compound; symmetry; functional; volume of the conventional unit cell (Z = 2) [Å³]; volume per atom [Å³]
Al3CuIn2O8; Cm; MACE-MPA-0 (machine-learned potential); 318.3; 11.37